DFT results

Formula & Space group & Method & Remark & Result \\
\hline
tetragonal PdZn6Co & No. 123 & BEEF-vdW & - & unit cell volume 112.3 Å³; number of formula units Z 1 \\
1T-manganese dioxide & - & BEEF-vdW & - & unit-cell volume 34.62 Å³; number of formula units Z 1 \\
monoclinic SnYSr2N3 & No. 11 & r2SCAN & - & conventional cell volume (Z = 10) 1333 Å³ \\
SiH2S & P21/c & r²SCAN+D4 & - & volume of the unit cell (16 atoms) 240.2 Å³ \\
tetragonal Ir2Zr2La & No. 139 & vdW-DF2 & - & conventional cell volume (10 atoms) 244.9 Å³ \\
B2SbAs & P-4m2 & MACE-MPA-0 (machine-learned potential) & - & cell volume V 193.3 Å³; number of atoms in the cell 12 \\
trigonal ZnSn2S3 & No. 164 & PBE & - & volume of the unit cell (6 atoms) 132.3 Å³; volume per atom 22.05 Å³ \\
hexagonal V3CrC2N2 & No. 187 & MACE-MPA-0 (machine-learned potential) & - & cell volume (Z = 1) 72.45 Å³ \\
MgRh2NiC & P4/mmm & PBEsol & - & volume of the unit cell 60.82 Å³; number of formula units Z 1 \\
orthorhombic FeCaRb2F6 & No. 71 & r²SCAN+U & - & unit cell volume (Z = 2) 319.4 Å³ \\
monoclinic SnIn4Mg4AgTe12 & No. 5 & r²SCAN+rVV10 & - & cell volume 1545 Å³; number of atoms in the cell 44 \\
tetragonal NiPtGe2 & No. 99 & PBEsol & - & conventional cell volume 57.55 Å³; number of formula units Z 1; volume per atom 14.39 Å³ \\
monoclinic Re3S2I2Br3 & No. 12 & PBE & - & unit cell volume 1820 Å³; number of atoms in the cell 40 \\
Sn3HfO8 & R-3 & PBE & - & unit cell volume (hexagonal axes, Z = 3) 416.1 Å³ \\
Ti4AgAl3 & Pmmm & HSE06 & - & cell volume 129.9 Å³; number of atoms in the cell 8; volume per atom 16.23 Å³ \\
rock salt lead telluride & No. 225 & PBE & - & cell volume (Z = 4) 283.5 Å³ \\
Li2BaCaBi2 & C2/m & PBEsol & - & unit cell volume 340.8 Å³; number of atoms in the cell 12; volume per atom 28.40 Å³ \\
orthorhombic AlGa5P6 & No. 21 & r²SCAN0 & - & unit-cell volume 482.7 Å³; number of formula units Z 2; volume per atom 20.11 Å³ \\
Bi2O2(SO3) & P1 & r²SCAN+rVV10 & - & unit cell volume 112.5 Å³; number of formula units Z 1 \\
rhombohedral Ga2MgAs2 & No. 166 & PBE & - & unit cell volume (hexagonal axes) 329.8 Å³; number of atoms in the cell 15 \\
monoclinic Bi5Zn2Sr5 & No. 12 & r²SCAN+rVV10 & - & cell volume (Z = 2) 787.4 Å³ \\
cubic Ru4CeSb12 & No. 204 & r2SCAN & - & unit cell volume 811.6 Å³; number of formula units Z 2; volume per atom 23.87 Å³ \\
tetragonal Nb2TaP3 & No. 139 & PBEsol & - & unit cell volume 189.8 Å³; number of atoms in the cell 12 \\
ScHfSb & P4/nmm & r²SCAN+rVV10 & - & unit cell volume 135.5 Å³; number of formula units Z 2; volume per atom 22.58 Å³ \\
VRu3 & Pm-3m & r2SCAN & - & cell volume 53.80 Å³; number of atoms in the cell 4; volume per atom 13.45 Å³ \\
Ca3Mg7Cu2 & R-3m & r2SCAN & - & cell volume V (hexagonal axes) 889.9 Å³; number of formula units Z 3; volume per atom 24.72 Å³ \\
Au3In4Sn2 & P-3m1 & r2SCAN & - & volume of the unit cell (9 atoms) 217.9 Å³; volume per atom 24.21 Å³ \\
tetragonal VK2Br2Cl4 & No. 87 & r²SCAN+U & - & conventional cell volume (18 atoms) 500.8 Å³ \\
hexagonal AlRbAsH & No. 186 & HSE06 & - & conventional cell volume (Z = 2) 186.5 Å³; volume per atom 23.32 Å³ \\
tetragonal Zn2CdMgO4 & No. 99 & LDA & - & unit-cell volume (8 atoms) 87.27 Å³; volume per atom 10.91 Å³ \\
tetragonal Ga2Pd2La & No. 139 & r2SCAN & - & volume of the unit cell 197.2 Å³; number of atoms in the cell 10; volume per atom 19.72 Å³ \\
hexagonal SnNiO2 & No. 194 & HSE06 & not the ground state & cell volume V 101.8 Å³; number of atoms in the cell 8 \\